DFT results

* Mg2Cd2S3Se (R3m, rhombohedral): hybrid DFT (HSE06) unit cell volume (hexagonal axes) 598.0 Å³, number of formula units Z 3
* Mg2HgIn2SnGe2P8 (P-4, tetragonal): DFT (r2SCAN) cell volume V 380.3 Å³, number of atoms in the cell 16